Calculated properties

Ag1 Cu3 Ge4 Sr2 (#115); r²SCAN; unit-cell volume (10 atoms): 191.8 Å³
Ga1 N3 Sc2 (#11); r²SCAN; unit-cell volume: 129.9 Å³; number of formula units Z: 2
Al1 Hf4 N3 (#194); GGA-PBEsol; unit-cell volume: 213.4 Å³; number of formula units Z: 2; volume per atom: 13.34 Å³
Au2 S3 Sn1 (#9); GGA-PBE; unit-cell volume (24 atoms): 793.0 Å³
ordered Sn0.25Si0.75 (#156); GFN1-xTB (tight binding); unit-cell volume (4 atoms): 96.49 Å³
Ge2 Hf1 Ta1 V2 (#99); GGA-PBEsol; unit-cell volume: 92.67 Å³; number of formula units Z: 1
Er1 Li1 Se2 (#166); MACE-MPA-0 (machine-learned potential); unit-cell volume (hexagonal axes): 275.9 Å³; number of formula units Z: 3
Li3As (Fm-3m); HSE; unit-cell volume (Z = 4): 225.9 Å³; volume per atom: 14.12 Å³